1. ZrSnO3 [P21/c], N on the O site (N_O): the study of a defect in DD-RSH-CAM (with r2SCAN+rVV10's lattice and size correction) EC − ED (DD-RSH-CAM) 2.91 eV, defect acceptor ionization energy EA − EV from DD-RSH-CAM 0.69 eV, DD-RSH-CAM energy separation between the deepest defect level and the nearer of the VBM and CBM 0.69 eV